DFT results

formula  space group  theory  result
Ag₃CuSe₂  R32  DFT-HSE06  unit cell volume (hexagonal axes, 18 atoms) 387.1 Å³; volume per atom 21.51 Å³
RhTe₇Se₃₂  P1  r2SCAN+rVV10  cell volume (40 atoms) 1206 Å³; volume per atom 30.15 Å³
Ir3Fe3Cu2  Cmmm  PET-OMat-S (machine-learned potential)  unit cell volume 206.8 Å³; number of formula units Z 2
ordered SrS₀.₅Se₀.₅  R3̄m  PET-OMat-S (machine-learned potential)  cell volume V (hexagonal axes, 12 atoms) 354.7 Å³
ZnInAl  P4mm  DFT-PBEsol  unit cell volume (Z = 1) 59.52 Å³
Tl₃ScBr₆  R3̄  r2SCAN+rVV10  cell volume V (hexagonal axes, 30 atoms) 1027 Å³
La₃AlO  Pm3̄m  DFT-r2SCAN  unit cell volume 127.8 Å³; number of atoms in the cell 5
Fe3Pd2Zn  P-3m1  DFT-PBE  unit cell volume 81.12 Å³; number of formula units Z 1; volume per atom 13.52 Å³